DFT results

- CrMo₂B₆P₁₂ (space group P6̄2m), temperature: 300: Boltzmann equation in PET-MAD, on a structure that the potential relaxed and DFT didn't fractional four-phonon scattering rate Γ_4/Γ_tot of heat-carrying phonons at 300 K from the Boltzmann transport equation (BTE) using an ML interatomic potential 3.5 %, phonon mean free path at 50% cumulative lattice thermal conductivity at 300 K (BTE, machine-learning potential) 150.6 nm, κ_ph(300 K) along a from Boltzmann transport with a machine-learned force field 82.22 W/mK, κ_L along b at 300 K (BTE, MLIP) 82.22 W/mK, lattice thermal conductivity along the c axis at 300 K (BTE, MLIP) 39.10 W/mK